Task: estimate the evGW0 result for K2B12H12 (Fm-3).
Answer: calculated band gap 8.47 eV

Q: What does r²SCAN give for Ta2HfNbCo6Al2 (P3m1, #156)?
A: The calculated band gap is 0.00 eV.